Q: What does DFT-PBEsol give for ZnGeIn4O8 in R3m, no. 160?
A: The lowest optical phonon at the zone centre (negative if imaginary) is 53.88 cm⁻¹.

Q: What does DFT-HSE06 give for K2MoCl6 in C2/m?
A: The calculated least direct gap is 1.67 eV.